{"formula": "In₂Ga₅P₇", "sg": "#160", "xc": "PET-OMAD-S (machine-learned potential)", "conventional cell volume (hexagonal axes) [Å³]": 907.0, "number of formula units Z": 3}
{"formula": "InGa₂As₃", "sg": "#186", "xc": "r²SCAN", "conventional cell volume (Z = 2) [Å³]": 295.9, "volume per atom [Å³]": 24.66}